LaNi2Pt3 (P6/mmm) / r2SCAN / PDOS(E_F) of lanthanum 5d orbitals per eV per atom of La 0.29 / PDOS(E_F) of lanthanum 4f orbitals per eV per atom of La 0.052 / PDOS(E_F) of nickel 3d orbitals per eV per atom of Ni 0.93 / PDOS(E_F) of platinum 5d orbitals per eV per atom of Pt 0.56
CaRh2Ga2B (P4/mmm) / r2SCAN / PDOS(E_F) of calcium 3d orbitals per eV per atom of Ca 0.29 / PDOS(E_F) of rhodium 4d orbitals per eV per atom of Rh 0.77 / PDOS(E_F) of gallium 4s orbitals per eV per atom of Ga 0.020 / PDOS(E_F) of gallium 4p orbitals per eV per atom of Ga 0.36 / PDOS(E_F) of boron 2p orbitals per eV per atom of B 0.16
Ag3ZnGa6 (P-3m1) / r2SCAN / PDOS(E_F) of silver 4d orbitals per eV per atom of Ag 0.052 / PDOS(E_F) of zinc 3d orbitals per eV per atom of Zn 0.016 / PDOS(E_F) of gallium 4s orbitals per eV per atom of Ga 0.095 / PDOS(E_F) of gallium 4p orbitals per eV per atom of Ga 0.29
Sc3HfZr2N6 (C2/m) / r2SCAN / PDOS(E_F) of scandium 3d orbitals per eV per atom of Sc 0.29 / PDOS(E_F) of hafnium 5d orbitals per eV per atom of Hf 0.32 / PDOS(E_F) of zirconium 4d orbitals per eV per atom of Zr 0.52 / PDOS(E_F) of nitrogen 2p orbitals per eV per atom of N 0.084
SrPt2Au10 (Fmmm) / r2SCAN / PDOS(E_F) of strontium 4d orbitals per eV per atom of Sr 0.16 / PDOS(E_F) of platinum 5d orbitals per eV per atom of Pt 0.38 / PDOS(E_F) of gold 5d orbitals per eV per atom of Au 0.080
Y3Pt5 (Cmcm) / r2SCAN / PDOS(E_F) of yttrium 4d orbitals per eV per atom of Y 0.36 / PDOS(E_F) of platinum 5d orbitals per eV per atom of Pt 0.16
CuTiTaS4 (Imma) / r2SCAN / PDOS(E_F) of copper 3d orbitals per eV per atom of Cu 0.084 / PDOS(E_F) of titanium 3d orbitals per eV per atom of Ti 1.49 / PDOS(E_F) of tantalum 5d orbitals per eV per atom of Ta 0.92 / PDOS(E_F) of sulfur 3p orbitals per eV per atom of S 0.11
Au7In2Ga2 (C2/m) / r2SCAN / PDOS(E_F) of gold 5d orbitals per eV per atom of Au 0.065 / PDOS(E_F) of indium 5s orbitals per eV per atom of In 0.094 / PDOS(E_F) of indium 5p orbitals per eV per atom of In 0.31 / PDOS(E_F) of gallium 4s orbitals per eV per atom of Ga 0.088 / PDOS(E_F) of gallium 4p orbitals per eV per atom of Ga 0.31
Cr5Ni5Rh2 (C2/m) / r2SCAN / PDOS(E_F) of chromium 3d orbitals per eV per atom of Cr 1.04 / PDOS(E_F) of nickel 3d orbitals per eV per atom of Ni 1.05 / PDOS(E_F) of rhodium 4d orbitals per eV per atom of Rh 0.90
CoPt9Zn2 (P4/mmm) / r2SCAN / PDOS(E_F) of cobalt 3d orbitals per eV per atom of Co 0.53 / PDOS(E_F) of platinum 5d orbitals per eV per atom of Pt 0.80 / PDOS(E_F) of zinc 3d orbitals per eV per atom of Zn 0.008
LiPrSn2 (Cmcm) / r2SCAN / PDOS(E_F) of praseodymium 5d orbitals per eV per atom of Pr 0.49 / PDOS(E_F) of tin 5s orbitals per eV per atom of Sn 0.044 / PDOS(E_F) of tin 5p orbitals per eV per atom of Sn 0.21
Rb3Np2ZrS6 (C2/m) / r2SCAN+rVV10 / PDOS(E_F) of neptunium 6d orbitals per eV per atom of Np 0.31 / PDOS(E_F) of neptunium 5f orbitals per eV per atom of Np 0.36 / PDOS(E_F) of zirconium 4d orbitals per eV per atom of Zr 1.63 / PDOS(E_F) of sulfur 3p orbitals per eV per atom of S 0.059
La2Au3Al4Si (P-4m2) / r2SCAN / PDOS(E_F) of lanthanum 5d orbitals per eV per atom of La 0.60 / PDOS(E_F) of lanthanum 4f orbitals per eV per atom of La 0.081 / PDOS(E_F) of gold 5d orbitals per eV per atom of Au 0.071 / PDOS(E_F) of aluminum 3p orbitals per eV per atom of Al 0.28 / PDOS(E_F) of silicon 3p orbitals per eV per atom of Si 0.19
Zr6PdGa (Pm-3) / r2SCAN / PDOS(E_F) of zirconium 4d orbitals per eV per atom of Zr 1.29 / PDOS(E_F) of palladium 4d orbitals per eV per atom of Pd 0.19 / PDOS(E_F) of gallium 4s orbitals per eV per atom of Ga 0.038 / PDOS(E_F) of gallium 4p orbitals per eV per atom of Ga 0.18
FeRu5 (Amm2) / r2SCAN / PDOS(E_F) of iron 3d orbitals per eV per atom of Fe 0.60 / PDOS(E_F) of ruthenium 4d orbitals per eV per atom of Ru 0.70
Fe5Ni4 (I4/mmm) / r2SCAN / PDOS(E_F) of iron 3d orbitals per eV per atom of Fe 0.39 / PDOS(E_F) of nickel 3d orbitals per eV per atom of Ni 0.27
Y6Ga2O (P21/c) / r2SCAN / PDOS(E_F) of yttrium 4d orbitals per eV per atom of Y 0.52 / PDOS(E_F) of gallium 4s orbitals per eV per atom of Ga 0.008 / PDOS(E_F) of gallium 4p orbitals per eV per atom of Ga 0.15 / PDOS(E_F) of oxygen 2p orbitals per eV per atom of O 0.035
Ag5Au2In (Pbam) / r2SCAN / PDOS(E_F) of silver 4d orbitals per eV per atom of Ag 0.042 / PDOS(E_F) of gold 5d orbitals per eV per atom of Au 0.069 / PDOS(E_F) of indium 5s orbitals per eV per atom of In 0.12 / PDOS(E_F) of indium 5p orbitals per eV per atom of In 0.47
Zr5NbFe4 (P4/mmm) / r2SCAN / PDOS(E_F) of zirconium 4d orbitals per eV per atom of Zr 0.46 / PDOS(E_F) of niobium 4d orbitals per eV per atom of Nb 0.99 / PDOS(E_F) of iron 3d orbitals per eV per atom of Fe 0.53
ScRh2Bi (Fm-3m) / r2SCAN / PDOS(E_F) of scandium 3d orbitals per eV per atom of Sc 0.44 / PDOS(E_F) of rhodium 4d orbitals per eV per atom of Rh 1.72 / PDOS(E_F) of bismuth 6s orbitals per eV per atom of Bi 0.14 / PDOS(E_F) of bismuth 6p orbitals per eV per atom of Bi 0.69
SrFeAgP (P4/nmm) / r2SCAN / PDOS(E_F) of strontium 4d orbitals per eV per atom of Sr 0.35 / PDOS(E_F) of iron 3d orbitals per eV per atom of Fe 0.53 / PDOS(E_F) of silver 4d orbitals per eV per atom of Ag 0.021 / PDOS(E_F) of phosphorus 3p orbitals per eV per atom of P 0.082
SrCaAl4 (F-43m) / r2SCAN / PDOS(E_F) of strontium 4d orbitals per eV per atom of Sr 0.43 / PDOS(E_F) of calcium 3d orbitals per eV per atom of Ca 0.38 / PDOS(E_F) of aluminum 3p orbitals per eV per atom of Al 0.35
TaRhPt4 (C2/m) / r2SCAN / PDOS(E_F) of tantalum 5d orbitals per eV per atom of Ta 0.45 / PDOS(E_F) of rhodium 4d orbitals per eV per atom of Rh 1.54 / PDOS(E_F) of platinum 5d orbitals per eV per atom of Pt 0.57
Ba3YbNb2O9 (P-3m1) / r2SCAN / PDOS(E_F) of barium 5d orbitals per eV per atom of Ba 0.053 / PDOS(E_F) of ytterbium 5d orbitals per eV per atom of Yb 0.18 / PDOS(E_F) of ytterbium 4f orbitals per eV per atom of Yb 3.85 / PDOS(E_F) of niobium 4d orbitals per eV per atom of Nb 0.82 / PDOS(E_F) of oxygen 2p orbitals per eV per atom of O 0.032
Fe6Ga2Al (C2/m) / r2SCAN / PDOS(E_F) of iron 3d orbitals per eV per atom of Fe 0.31 / PDOS(E_F) of gallium 4s orbitals per eV per atom of Ga 0.050 / PDOS(E_F) of gallium 4p orbitals per eV per atom of Ga 0.20 / PDOS(E_F) of aluminum 3p orbitals per eV per atom of Al 0.18
HfTi3C4 (Pm-3m) / r2SCAN / PDOS(E_F) of hafnium 5d orbitals per eV per atom of Hf 0.061 / PDOS(E_F) of titanium 3d orbitals per eV per atom of Ti 0.12 / PDOS(E_F) of carbon 2p orbitals per eV per atom of C 0.12
Mn2FeNiN (P4/mmm) / r2SCAN / PDOS(E_F) of manganese 3d orbitals per eV per atom of Mn 0.23 / PDOS(E_F) of iron 3d orbitals per eV per atom of Fe 0.48 / PDOS(E_F) of nickel 3d orbitals per eV per atom of Ni 0.45 / PDOS(E_F) of nitrogen 2p orbitals per eV per atom of N 0.13
Sc2NiAu3 (P4mm) / r2SCAN / PDOS(E_F) of scandium 3d orbitals per eV per atom of Sc 0.65 / PDOS(E_F) of nickel 3d orbitals per eV per atom of Ni 0.52 / PDOS(E_F) of gold 5d orbitals per eV per atom of Au 0.031
Th3Pd4 (R-3) / r2SCAN / PDOS(E_F) of thorium 6d orbitals per eV per atom of Th 0.90 / PDOS(E_F) of thorium 5f orbitals per eV per atom of Th 0.24 / PDOS(E_F) of palladium 4d orbitals per eV per atom of Pd 0.12
SrPt4Tl (F-43m) / r2SCAN / PDOS(E_F) of strontium 4d orbitals per eV per atom of Sr 0.082 / PDOS(E_F) of platinum 5d orbitals per eV per atom of Pt 0.33 / PDOS(E_F) of thallium 6s orbitals per eV per atom of Tl 0.016 / PDOS(E_F) of thallium 6p orbitals per eV per atom of Tl 0.11
Zr6Ru7Ga16 (Fm-3m) / r2SCAN / PDOS(E_F) of zirconium 4d orbitals per eV per atom of Zr 0.77 / PDOS(E_F) of ruthenium 4d orbitals per eV per atom of Ru 0.55 / PDOS(E_F) of gallium 4s orbitals per eV per atom of Ga 0.045 / PDOS(E_F) of gallium 4p orbitals per eV per atom of Ga 0.16
La2MgPt2Zn3 (Cm) / r2SCAN / PDOS(E_F) of lanthanum 5d orbitals per eV per atom of La 0.75 / PDOS(E_F) of lanthanum 4f orbitals per eV per atom of La 0.10 / PDOS(E_F) of platinum 5d orbitals per eV per atom of Pt 0.13 / PDOS(E_F) of zinc 3d orbitals per eV per atom of Zn 0.007